Computed values

When monoclinic PaTeI₂ (Cm) is calculated with r2SCAN+rVV10, the electron mass within layers is 7.6 m_e, the electron density of states mass is 8.4 m_e, the effective density of conduction states at 300 K is 6.1e+20 per cm³, the distance to the next conduction band of its spin is 0.00 eV, the distance to the conduction bottom of the other spin is 0.24 eV and the hole mass is 1.6 m_e.
We ran r2SCAN+rVV10 on monoclinic CoPd₂Te₆ (C2/m) and found that its states at the Fermi level is 0.33 per eV per atom.
When tetragonal Ca₂AgAu₃Zn₄ (P-4m2) is calculated with r2SCAN meta-GGA (remark: metallic, and in good metals electrons carry most of the heat), the bulk over shear modulus is 4.93, the longitudinal sound speed is 3.35 km/s, the transverse sound speed is 1.34 km/s, the mean sound speed is 1.52 km/s, the Debye temperature is 167 K and the minimum lattice thermal conductivity is 0.46 W/(m K).
We ran r2SCAN+rVV10 on monoclinic In₂Sn₃Cl₈ (C2/m) and found that its nearest neighbours (Sn–Cl) is 2.65 Å and its nearest neighbours (In–Cl) is 3.02 Å.